Computed values

Compound & Symmetry & Functional & Result \\
\hline
Y5Zr3N8 & R-3m & r²SCAN & conventional cell volume (hexagonal axes, Z = 3) 647.0 Å³ \\
Gd2Cl7 & P1 & r²SCAN & conventional cell volume (9 atoms) 244.0 Å³ \\